Computed values

Calculations on orthorhombic Bi1 In1 O4 (space group No. 65) with r2SCAN yield a formation energy of -1.30 eV/atom.

With r2SCAN, we obtain for tetragonal Pd9 Sb1 Zn2 (space group No. 123) an interband ε2 (3 eV) of 12 and an interband ε2 (5 eV) of 5.7.

Calculations on monoclinic La5 P4 Sb1 (space group No. 12) with r²SCAN+rVV10 yield a formation energy of -1.73 eV/atom.

With r2SCAN, we obtain for Nb2VZn (space group P4/mmm) a lowest optical phonon at the zone centre (negative if imaginary) of 129.2 cm⁻¹.